First-principles data

PBEsol gives VGeSi (space group P4/nmm) a conventional cell volume (Z = 2) of 80.40 Å³ and a volume per atom of 13.40 Å³.
PET-OMat-S (machine-learned potential) predicts that ordered Sn0.5Ge0.25Si0.25 (space group Pmm2) has a conventional cell volume of 115.4 Å³ and a number of atoms in the cell of 4.
vdW-DF-cx predicts that MnN2Se2 (space group P-3m1) has a conventional cell volume of 104.8 Å³ and a number of formula units Z of 1.
HSE06 gives Pd8Ir (space group I4/mmm) a conventional cell volume of 265.6 Å³, a number of formula units Z of 2 and a volume per atom of 14.76 Å³.
r²SCAN gives In15Sc4Y (space group P4/mmm) a conventional cell volume of 461.0 Å³ and a number of formula units Z of 1.
r²SCAN gives CsHf4Zr6As8Te4 (space group P2/m) a conventional cell volume of 579.6 Å³ and a number of formula units Z of 1.
PBEsol gives MgSnSe2 (space group R-3m) a conventional cell volume (hexagonal axes) of 283.6 Å³, a number of formula units Z of 3 and a volume per atom of 23.63 Å³.
r²SCAN gives Pd4Zr2HfSb4 (space group Pm) a conventional cell volume (11 atoms) of 230.2 Å³.